DFT results

Calculations on La2IrPt3Ge4 (P-4m2) with DFT-r2SCAN yield a spin polarization P at the Fermi energy of 4 %.